Simulation summary

Compound; Symmetry; Functional; Energy above hull [meV/atom]; Cohesive energy [eV/atom]; States at Fermi level [per eV per atom]; Unenhanced Sommerfeld coefficient [mJ/(mol K²)]; Density [g/cm³]
CaRhAsF; P4/nmm; r²SCAN; 2; 4.96; 0.45; 4.20; 5.95